L21 YCu2In by r²SCAN -> absorption cross section per particle volume (C_abs/V) for a small sphere immersed in water, 400 to 700 nm 17 μm²/μm³, absorption cross section per particle volume (C_abs/V) for a small sphere immersed in water, 700 to 1350 nm 6.8 μm²/μm³